DFT results

TaW2B (Pmmn); r2SCAN, harmonic; top of the phonon spectrum by r2SCAN 688 cm⁻¹; lowest phonon among the waves that double the cell (negative if imaginary) by r2SCAN 24 cm⁻¹; ratio of the lowest phonon gap's upper edge to its lower by r2SCAN (1 if there is no gap) 2.15